NaInW2O8 (P-3m1) by G0W0+BSE -> E<sub>B</sub> of the lowest-lying direct exciton 2.117 eV, energy of the first bright exciton 4.781 eV, real part of the complex refractive index at 589 nm with excitonic effects 1.815
monoclinic Co<sub>2</sub>NiSe<sub>4</sub> by r2SCAN meta-GGA -> nickel 3d occupation number per atom 8.7, centroid of the occupied Ni 3d PDOS (E<sub>F</sub> = 0) -2.48 eV, cobalt 3d occupation number per atom 7.8, centroid of the occupied Co 3d PDOS (E<sub>F</sub> = 0) -1.89 eV, selenium 4p occupation number per atom 4.5, centroid of the occupied Se 4p PDOS (E<sub>F</sub> = 0) -4.08 eV
S<sub>2</sub>ScTl (P6<sub>3</sub>/mmc, #194) by r2SCAN meta-GGA -> net magnetization 0.00 μ_B/atom
BeCeRbSe<sub>3</sub> (P2<sub>1</sub>/m, #11) by r2SCAN+rVV10 -> conduction-band effective mass 28.00 m₀
Sr2LaMg9 (R-3m) by r2SCAN meta-GGA -> absorption cross section per unit volume of a small sphere in water from 400 to 700 nm 23 μm²/μm³, absorption cross section per unit volume of a small sphere in water from 700 to 1350 nm 4.4 μm²/μm³
NpPb<sub>2</sub>S<sub>4</sub> (Pbam, #55) by r2SCAN+rVV10 -> avg. Bader charge (Pb) 1.10 e, avg. Bader charge (Np) 2.04 e, avg. Bader charge (S) -1.06 e
O<sub>3</sub>RhSr (Cmcm, #63) by r2SCAN meta-GGA -> bulk modulus 166 GPa
Li2PtF6 (P42/mnm), electrons by r2SCAN+SOC -> Seebeck coefficient at 900 K and a carrier concentration of 1e+18 cm⁻³ -848 uV/K, Seebeck coefficient at 900 K and a carrier concentration of 1e+19 cm⁻³ -650 uV/K, Seebeck coefficient at 900 K and a carrier concentration of 1e+20 cm⁻³ -451 uV/K, Seebeck coefficient at 900 K and a carrier concentration of 1e+21 cm⁻³ -252 uV/K
Ca<sub>2</sub>Se<sub>3</sub>Sn (Immm, #71) by r2SCAN+rVV10 -> d<sub>NN</sub>(Ca–Se) 2.96 angstrom, d<sub>NN</sub>(Sn–Se) 2.97 angstrom
Br<sub>5</sub>ClCs<sub>2</sub>Ir (I4mm, #107), (100) surface, 7.4 Å thick film by BEEF-vdW -> net magnetization 0.11 μ_B/atom
AlB<sub>2</sub>Mn<sub>5</sub>Zr<sub>2</sub> (P4/mbm, #127) by r2SCAN meta-GGA -> worst-axis resistivity scaling figure of merit ρ<sub>0</sub> × λ 42.8 ×10⁻¹⁶ Ω m², degree of spin polarization of the current 38 %
In0.5Ga0.5P/In0.375Al0.625As0.8125P0.1875 on GaAs(001) by HSE06+SOC -> barrier height for electrons going from In<sub>0.5</sub>Ga<sub>0.5</sub>P to In<sub>0.375</sub>Al<sub>0.625</sub>As<sub>0.8125</sub>P<sub>0.1875</sub> 0.0370 eV, barrier height for holes going from In<sub>0.5</sub>Ga<sub>0.5</sub>P to In<sub>0.375</sub>Al<sub>0.625</sub>As<sub>0.8125</sub>P<sub>0.1875</sub> -0.177 eV, theoretical energy gap of In<sub>0.5</sub>Ga<sub>0.5</sub>P 1.94 eV, theoretical energy gap of In<sub>0.375</sub>Al<sub>0.625</sub>As<sub>0.8125</sub>P<sub>0.1875</sub> 1.80 eV
Cu<sub>2</sub>NiO<sub>4</sub>Ti (C2/c, #15), double counting: following, bands: r2scan, kelvin: 600, wavelength: 633 by r2SCAN+DMFT at 600 K with no U on the anions, paramagnetic, at long wavelengths -> long-wavelength index of refraction from dynamical mean-field theory 2.59
VTi2Pt2S10 (P-3m1) by SCAN+rVV10 -> net magnetization 0.07 μ_B/atom
Ba<sub>5</sub>FO<sub>12</sub>P<sub>3</sub> (P6<sub>3</sub>/m, #176) by r2SCAN meta-GGA -> m<sub>e</sub>* (∥ ab) 0.55 m₀, electron effective mass along c 0.50 m₀
CsGeRbS<sub>2</sub>Te (C2/m, #12) by r2SCAN+rVV10 -> V<sub>zz</sub>(Te) 64.3 ×10²¹ V/m², asymmetry parameter η of the Te EFG tensor 0.06
NO<sub>2</sub> (P-1, #2) by SevenNet-l3i5+D3(BJ) (machine-learned potential) -> lowest optical phonon frequency at Γ (imaginary shown as negative) 84.42 cm^-1
KO<sub>6</sub>Se<sub>2</sub>Tl<sub>3</sub> (C2/m, #12), N<sub>O</sub> by the study of a defect (r2SCAN, against HSE06's band edges, with one trapped carrier's self-interaction removed) -> E<sub>f</sub>(defect) at E<sub>F</sub> = (E<sub>V</sub> + E<sub>C</sub>)/2 for the most favorable chemical potentials 3.35 eV
Zr2NiAsP (P63/mmc) by r2SCAN meta-GGA -> ρ (I ∥ a) at 300 K 46 μΩ·cm, resistivity parallel to c at 300 K 39 μΩ·cm
Li<sub>3</sub>P<sub>7</sub> (P2<sub>1</sub>2<sub>1</sub>2<sub>1</sub>, #19), electron transport by r2SCAN+SOC -> Seebeck coefficient at 300 K and a carrier concentration of 1e+18 cm⁻³ -628 uV/K, Seebeck coefficient at 300 K and a carrier concentration of 1e+19 cm⁻³ -432 uV/K, Seebeck coefficient at 300 K and a carrier concentration of 1e+20 cm⁻³ -246 uV/K, Seebeck coefficient at 300 K and a carrier concentration of 1e+21 cm⁻³ -93 uV/K
HfZn<sub>7</sub> (Fm-3m, #225) by rMS-RPBEl -> near-Fermi-level density of states (DOS, window half-width ≈ 0.2 eV) 0.624 states/eV per atom
MoSeTe (P6<sub>3</sub>/mmc, #194), statistically disordered mixed crystal by r2SCAN+rVV10 -> E<sub>f</sub> -0.52 eV atom⁻¹
RbGaBP2O8(OH) (P21/c) by r2SCAN meta-GGA -> distance to the convex hull 0.0 meV atom⁻¹, cohesion energy 5.29 eV atom⁻¹, ρ 3.39 g/cm³
Co<sub>2</sub>Se<sub>13</sub>Ta<sub>4</sub> (C2/m, #12) by r2SCAN+rVV10 -> mean atomic volume 21.9 Å³/atom